Simulation summary

GaNi2Zr2Sb (I-42d), hole-type charge carriers
functional: HSE06 + SOC
thermopower at 300 K for a doping level of 1e+18 cm⁻³: 653 μV/K
thermopower at 300 K for a doping level of 1e+19 cm⁻³: 455 μV/K
thermopower at 300 K for a doping level of 1e+20 cm⁻³: 259 μV/K
thermopower at 300 K for a doping level of 1e+21 cm⁻³: 92 μV/K

Ga2GeO5 (Pnnm), hole-type charge carriers
functional: HSE06 + SOC
remark: The holes are so heavy that they may hop rather than move in bands, which the calculation assumes
thermopower at 300 K for a doping level of 1e+18 cm⁻³: 744 μV/K
thermopower at 300 K for a doping level of 1e+19 cm⁻³: 546 μV/K
thermopower at 300 K for a doping level of 1e+20 cm⁻³: 349 μV/K
thermopower at 300 K for a doping level of 1e+21 cm⁻³: 158 μV/K

SnIn2Te4 (I-4), hole-type charge carriers
functional: HSE06 + SOC
thermopower at 300 K for a doping level of 1e+18 cm⁻³: 568 μV/K
thermopower at 300 K for a doping level of 1e+19 cm⁻³: 372 μV/K
thermopower at 300 K for a doping level of 1e+20 cm⁻³: 186 μV/K
thermopower at 300 K for a doping level of 1e+21 cm⁻³: 56 μV/K

CdSO4 (Cmcm), n-type conduction
functional: r2SCAN + SOC
thermopower at 300 K for a doping level of 1e+18 cm⁻³: -389 μV/K
thermopower at 300 K for a doping level of 1e+19 cm⁻³: -199 μV/K
thermopower at 300 K for a doping level of 1e+20 cm⁻³: -62 μV/K

La2BiInO7 (Imma), holes
functional: HSE06 + SOC
thermopower at 300 K for a doping level of 1e+18 cm⁻³: 543 μV/K
thermopower at 300 K for a doping level of 1e+19 cm⁻³: 347 μV/K
thermopower at 300 K for a doping level of 1e+20 cm⁻³: 165 μV/K
thermopower at 300 K for a doping level of 1e+21 cm⁻³: 54 μV/K

RhBO3 (R-3c), hole-type charge carriers
functional: r2SCAN + SOC
remark: The undoped crystal's own electrons and holes change the coefficient by 10 μV/K or more up to 10¹⁸ per cm³ at 900 K, and the second set's often at heavier doping and lower temperature too. Those values hang on the gap, and on giving electrons and holes the same relaxation time. r2SCAN usually makes a gap too narrow. HSE06 gives these bands a gap of 3.13 eV
thermopower at 300 K for a doping level of 1e+18 cm⁻³: 824 μV/K
thermopower at 300 K for a doping level of 1e+19 cm⁻³: 625 μV/K
thermopower at 300 K for a doping level of 1e+20 cm⁻³: 427 μV/K
thermopower at 300 K for a doping level of 1e+21 cm⁻³: 229 μV/K

In2CuAsTe2 (I-4m2), n-type conduction
functional: r2SCAN + SOC
remark: The undoped crystal's own electrons and holes change the coefficient by 10 μV/K or more up to 10¹⁸ per cm³ at 600 K and up to 10¹⁹ at 900 K, and the second set's often at heavier doping and lower temperature too. Those values hang on the gap, and on giving electrons and holes the same relaxation time. r2SCAN usually makes a gap too narrow. HSE06 gives these bands a gap of 0.44 eV
thermopower at 300 K for a doping level of 1e+19 cm⁻³: -45 μV/K

PtRb2C2 (P-3m1), hole-type charge carriers
functional: r2SCAN + SOC
remark: The undoped crystal's own electrons and holes change the coefficient by 10 μV/K or more up to 10¹⁹ per cm³ at 900 K, and the second set's often at heavier doping and lower temperature too. Those values hang on the gap, and on giving electrons and holes the same relaxation time. r2SCAN usually makes a gap too narrow. HSE06 gives these bands a gap of 1.49 eV
thermopower at 300 K for a doping level of 1e+18 cm⁻³: 687 μV/K
thermopower at 300 K for a doping level of 1e+19 cm⁻³: 489 μV/K
thermopower at 300 K for a doping level of 1e+20 cm⁻³: 289 μV/K
thermopower at 300 K for a doping level of 1e+21 cm⁻³: 76 μV/K

Cu3SbS3 (P212121), n-type conduction
functional: HSE06 + SOC
thermopower at 300 K for a doping level of 1e+18 cm⁻³: -601 μV/K
thermopower at 300 K for a doping level of 1e+19 cm⁻³: -403 μV/K
thermopower at 300 K for a doping level of 1e+20 cm⁻³: -209 μV/K
thermopower at 300 K for a doping level of 1e+21 cm⁻³: -58 μV/K

MoVAlO7 (Pnma), n-type conduction
functional: r2SCAN + SOC
thermopower at 300 K for a doping level of 1e+18 cm⁻³: -726 μV/K
thermopower at 300 K for a doping level of 1e+19 cm⁻³: -527 μV/K
thermopower at 300 K for a doping level of 1e+20 cm⁻³: -328 μV/K
thermopower at 300 K for a doping level of 1e+21 cm⁻³: -117 μV/K

Ga7InSb8 (F-43m), hole-type charge carriers
functional: HSE06 + SOC
thermopower at 300 K for a doping level of 1e+18 cm⁻³: 389 μV/K
thermopower at 300 K for a doping level of 1e+19 cm⁻³: 201 μV/K
thermopower at 300 K for a doping level of 1e+20 cm⁻³: 66 μV/K

CoTaGe (Pnma), hole-type charge carriers
functional: r2SCAN + SOC
remark: The undoped crystal's own electrons and holes change the coefficient by 10 μV/K or more up to 10²¹ per cm³ at 300 K, up to 10²¹ at 600 K and up to 10²¹ at 900 K, and the second set's often at heavier doping and lower temperature too. Those values, of which some even have their sign reversed, hang on the overlap, and on giving electrons and holes the same relaxation time. HSE06 gives these bands no gap
thermopower at 300 K for a doping level of 1e+18 cm⁻³: 5 μV/K
thermopower at 300 K for a doping level of 1e+19 cm⁻³: 5 μV/K
thermopower at 300 K for a doping level of 1e+20 cm⁻³: 9 μV/K
thermopower at 300 K for a doping level of 1e+21 cm⁻³: 22 μV/K